DFT results

Ba₂Au₆InAl (C2/m); r2SCAN; DOS at the Fermi level (SOC included): 0.36 per eV per atom
Ba₃Au₂Si₄ (C2/m); r2SCAN; DOS at the Fermi level (SOC included): 0.62 per eV per atom
U₄Tc₇Si₆ (Im-3m); r2SCAN; DOS at the Fermi level (SOC included): 0.72 per eV per atom
Ti₂Rh₃Ir₃ (Pmmm); r2SCAN; DOS at the Fermi level (SOC included): 0.69 per eV per atom; E_coh (SOC): 6.26 eV atom⁻¹
Zr₃Ti₃NiSb₂ (P-62m); r2SCAN; DOS at the Fermi level (SOC included): 0.56 per eV per atom
YCu₂Sn₂ (P4/nmm); r2SCAN; DOS at the Fermi level (SOC included): 0.30 per eV per atom
CrV₂Te₆ (C2/m); r2SCAN+rVV10; DOS at the Fermi level (SOC included): 0.42 per eV per atom
Y₃HfSb₅ (P6₃/mcm); r2SCAN+rVV10; DOS at the Fermi level (SOC included): 0.36 per eV per atom
Hf₄TaFe₅ (P4/mmm); r2SCAN; DOS at the Fermi level (SOC included): 0.40 per eV per atom; E_coh (SOC): 5.59 eV atom⁻¹
Ta₄Fe₃ (P6/mmm); r2SCAN; DOS at the Fermi level (SOC included): 0.77 per eV per atom; E_coh (SOC): 6.34 eV atom⁻¹
SrRhIr (Imma); r2SCAN; DOS at the Fermi level (SOC included): 1.00 per eV per atom
antiperovskite Ti₃TlC; r2SCAN; DOS at the Fermi level (SOC included): 0.57 per eV per atom
MnAu₁₄Ga (Amm2); r2SCAN; DOS at the Fermi level (SOC included): 0.32 per eV per atom
CaMgAu₆ (P4/mmm); r2SCAN; DOS at the Fermi level (SOC included): 0.35 per eV per atom
Pt₃Se₄ (Fd-3m); r2SCAN; DOS at the Fermi level (SOC included): 0.28 per eV per atom
Sr2Au3In5 (Cmc21); r2SCAN; DOS at the Fermi level (SOC included): 0.38 per eV per atom